Computed values

Within HSE06 with r2SCAN's spin-orbit shift, PtSe2 on In2Se3-tet is found to have a theoretical Eg(In2Se3-tet) of 1.504 eV and a theoretical Eg(PtSe2) of 1.741 eV. Within HSE06 with r2SCAN's spin-orbit shift, a tin disulfide/In2Se3-tet heterobilayer is found to have a theoretical Eg(In2Se3-tet) of 1.50 eV and a theoretical Eg(SnS2) of 2.46 eV. Within HSE06 with r2SCAN's spin-orbit shift, a cadmium bromide/In2Se3-down heterobilayer is found to have a theoretical Eg(In2Se3-down) of 1.50 eV and a theoretical Eg(CdBr2) of 4.38 eV. a zirconium diselenide/W0.25Mo0.75S2 heterobilayer was studied in HSE06 with r2SCAN's spin-orbit shift, where its theoretical Eg(Mo0.75W0.25S2) equals 2.06 eV and its theoretical Eg(ZrSe2) equals 1.08 eV. Within HSE06 with r2SCAN's spin-orbit shift, an antimony telluride/MgPSe3 heterobilayer is found to have a theoretical Eg(MgPSe3) of 3.039 eV and a theoretical Eg(Sb2Te3) of 0.718 eV. a molybdenum disulfide/platinum diselenide heterobilayer was studied in HSE06 with r2SCAN's spin-orbit shift, where its theoretical Eg(PtSe2) equals 1.74 eV and its theoretical Eg(MoS2) equals 2.07 eV. a PtTeSe/W0.25Mo0.75Se2 heterobilayer was studied in HSE06 with r2SCAN's spin-orbit shift, where its theoretical Eg(Mo0.75W0.25Se2) equals 1.78 eV and its theoretical Eg(PtTeSe) equals 1.13 eV. a lanthanum oxybromide/WTeS heterobilayer was studied in HSE06 with r2SCAN's spin-orbit shift, where its theoretical Eg(WTeS) equals 1.65 eV and its theoretical Eg(LaOBr) equals 5.54 eV. Within HSE06 with r2SCAN's spin-orbit shift, a W0.5Mo0.5Se2/hafnium disulfide heterobilayer is found to have a theoretical Eg(HfS2) of 2.01 eV and a theoretical Eg(Mo0.5W0.5Se2) of 1.76 eV. Within HSE06 with r2SCAN's spin-orbit shift, ZrNI on PbI2 is found to have a theoretical Eg(PbI2) of 2.54 eV and a theoretical Eg(ZrNI) of 1.17 eV.